First-principles data

| Compound | Space group | Case | Theory | Result |
|---|---|---|---|---|
| TbAu3Al7 | R-3c | - | r²SCAN | interband ε2 (3 eV) 22; interband ε2 (5 eV) 7.1 |
| Y2FeSi2 | Immm | - | r²SCAN | mean Bader charge (Y) 1.57 e; mean Bader charge (Fe) -0.53 e; mean Bader charge (Si) -1.31 e |
| TiIrAl5 | P4/mmm | neutral Ti-on-Al antisite (11-fold site), 28-atom cell | TPSS | density of states within about 0.4 eV of the Fermi level 0.457 states/eV per atom |
| Cu3TaTe4 | P-43m, cubic | - | a thermal average over PBEsol's bands (fitted to HSE06's, with spin-orbit coupling) | electrons' conductivity mass on HSE06's bands 1.492 mₑ |
| monolayer ZrS2 on Tl(0001) | - | - | r2SCAN+rVV10 | unrelaxed work of separation 0.631 J/m²; spacing 2.846 Å; work function of the contact 3.657 eV; change of vacuum level on adding the sheet 1.573 eV |
| monoclinic ZnSiO3(100) deposited on cubic ZnS(110) | - | - | r2SCAN+rVV10 | work of separation 0.85 J/m²; shortest distance across 2.01 Å; interface dipole -0.59 eV |
| GeO6Se2(011) slab | P2_1/c, monoclinic | outermost layer O, subsurface Se and O, from the bulk band edges | r²SCAN | surface electron affinity 3.21 eV |
| Ba5O11Ru2(010) slab | C2/c, monoclinic | outermost layer Ba (out of Ba3Ru2), subsurface O, 4 O, Ba2Ru2 (out of Ba3Ru2) and 2 O, from the bulk band edges | HSE | surface electron affinity 1.53 eV |